{"formula": "Ba₂PdPtTe₂", "sg": "Pc, no. 7", "xc": "SevenNet-l3i5 (machine-learned potential)", "atomic volume [A^3/atom]": 30.2}
{"formula": "Cu5Ge", "sg": "R32", "case": "+1.6% biaxial strain in the (0001) plane", "xc": "r²SCAN-L", "atomic volume [A^3/atom]": 12.6}
{"formula": "NbPd4", "sg": "I4/m", "case": "-0.5% biaxial strain in the (001) plane", "xc": "r²SCAN", "lowest zone-center optical phonon frequency (negative if imaginary) [cm-1]": 131.7}
{"formula": "ScZr₂MgN", "sg": "P4/mmm, no. 123", "case": "+2.4% biaxial strain in (001), no Poisson relaxation", "xc": "MGGAC", "density of states N(E) averaged over approximately E_F ± 0.2 eV [states/eV per atom]": 0.471}
{"formula": "Ag2SeO3", "sg": "P21/c", "xc": "HSE06", "net magnetic moment μ [μB/atom]": 0.00}
{"formula": "AgNiAl₂", "sg": "Pmma, no. 51", "xc": "PET-OMat-S (machine-learned potential)", "atomic volume [A^3/atom]": 14.7}
{"formula": "Ba₂GaBiAs", "sg": "P2₁/m, no. 11", "xc": "r²SCAN+rVV10", "lightness (L*)": 63, "redness (a*)": 1, "colour coordinate b*": -6, "C*": 7}
{"formula": "MnNiPtIn", "sg": "F4̄3m, no. 216", "xc": "r²SCAN", "lightness (L*)": 75, "redness (a*)": -5, "colour coordinate b*": 3, "C*": 6}